Simulation summary

Compound; Symmetry; Case; Functional; Result
La2AgSn2; -; (100) slab, about 8 Å thick (on the ordered crystal's own axes), with Y for the outermost La; PBEsol; vacuum work function 3.29 eV
Ti4CoIn3; P4/mmm; -; r2SCAN; "saturation magnetization 0.083 T; degree of spin polarisation at the Fermi energy -9 %"